Simulation summary

At the HSE06 hybrid DFT level, orthorhombic HfMoPt<sub>4</sub> (space group Pmmm, orthorhombic) shows a cell volume V of 94.73 Å³ and a number of formula units Z of 1.

According to r2SCAN meta-GGA, B4P2BiSb (space group P3m1) has a unit cell volume of 122.9 Å³ and a number of formula units Z of 1.

According to r2SCAN meta-GGA, rhombohedral Ca<sub>2</sub>BeSiS (space group R-3m, rhombohedral) has a cell volume V (hexagonal axes) of 618.3 Å³ and a number of formula units Z of 6.

At the r2SCAN+D3(BJ) level, monoclinic HfZrSn<sub>2</sub>Se<sub>4</sub>Te<sub>4</sub> (space group C2/m, monoclinic) shows a unit-cell volume of 680.8 Å³ and a number of formula units Z of 2.

According to MACE-MPA-0 (machine-learned potential), trigonal CdZn<sub>7</sub>O<sub>8</sub> (space group P3m1, trigonal) has a unit-cell volume of 206.8 Å³ and a number of formula units Z of 1.

At the HSE06 hybrid DFT level, hexagonal Zr<sub>2</sub>N<sub>2</sub>Se (space group P6<sub>3</sub>/mmc, hexagonal) shows a cell volume V (Z = 2) of 151.3 Å³.

At the r2SCAN meta-GGA level, monoclinic Au<sub>2</sub>Ga<sub>2</sub>TeSe<sub>3</sub> (space group C2, monoclinic) shows a volume of the conventional unit cell of 411.7 Å³ and a number of formula units Z of 2.

At the HSE06 hybrid DFT level, tetragonal BeCu<sub>2</sub>SnTe<sub>4</sub> (space group I-4, tetragonal) shows a volume of the unit cell of 434.1 Å³ and a number of atoms in the cell of 16.

At the HISS level, Zr2Ir2Cu (space group C2/c) (remark: doubtful: it relaxed to a cell whose proportions differ from the given one's by over 8%) shows a volume of the conventional unit cell (20 atoms) of 344.7 Å³ and a volume per atom of 17.24 Å³.

At the SevenNet-l3i5 (machine-learned potential) level, rhombohedral YCo<sub>2</sub>NiGa<sub>4</sub> (space group R-3m, rhombohedral) shows a conventional cell volume (hexagonal axes) of 361.7 Å³ and a number of formula units Z of 3.

According to r2SCAN+rVV10, orthorhombic Sr<sub>2</sub>La<sub>2</sub>O<sub>5</sub> (space group Cmcm, orthorhombic) has a unit-cell volume (Z = 4) of 622.4 Å³.

According to DFT (PBEsol), tetragonal Fe<sub>13</sub>Pt<sub>3</sub> (space group P4/mmm, tetragonal) has a cell volume V of 195.2 Å³ and a number of formula units Z of 1.